{"compound": "Ta2NbRh", "space_group": "Fm-3m, No. 225", "method": "r²SCAN", "volume [Å³/atom]": 16.6}
{"compound": "Ba2Hg", "space_group": "I4/mmm", "method": "r2SCAN+rVV10", "density [g/cm³]": 5.95, "energy above competing phases [meV/atom]": -35, "cohesive energy [eV/atom]": 2.17, "states at Fermi level [per eV per atom]": 1.00}
{"compound": "Li2SnP2O7", "space_group": "P-1, No. 2", "method": "r²SCAN", "energy above hull [meV/atom]": 29, "cohesive energy [eV/atom]": 5.05, "density [g/cm³]": 3.38, "formation energy with spin-orbit coupling [eV/atom]": -2.289}
{"compound": "PBr7", "space_group": "Pnma, No. 62", "system": "(011) surface plane, terminated by a half-occupied layer of Br, with Br, Br, PBr, Br, Br, PBr, Br, Br, 2 Br and Br beneath, from the bulk band edges", "method": "HSE06", "surface electron affinity [eV]": 4.38}
{"compound": "Ca2La2Rh3", "space_group": "R-3m", "method": "r²SCAN", "mean Bader charge (Ca) [e]": 1.26, "mean Bader charge (La) [e]": 1.22, "mean Bader charge (Rh) [e]": -1.65}
{"compound": "Hf2Pd2InBi", "space_group": "I-42d, No. 122", "method": "r2SCAN shifted to the HSE06 gap with spin–orbit coupling", "refractive index at long wavelengths": 4.49, "electronic permittivity": 20.2, "refractive index at 589 nm": 4.87, "birefringence at long wavelengths": 0.035, "birefringence at 589 nm": 0.216, "onset of direct absorption at 1 per μm [eV]": 0.96}
{"compound": "melt-quenched amorphous Si28.5Al3.7Ti1.7O66", "method": "HSE06", "remark": "a learned potential made the glass", "calculated gap with tail states [eV]": 4.852}
{"compound": "CuScTe2", "space_group": "C2/m, No. 12", "method": "r2SCAN+rVV10", "rms displacement along one axis at 0 K (Cu) [Å]": 0.052, "rms displacement along one axis at 0 K (Sc) [Å]": 0.050, "rms displacement along one axis at 0 K (Te) [Å]": 0.039}